| Formula | Space group | Method | Electronic specific heat coefficient γ [mJ/(mol K²)] |
|---|---|---|---|
| La3S4 | I-43d, no. 220 | PBEsol with the coupling to phonons | 38.69 |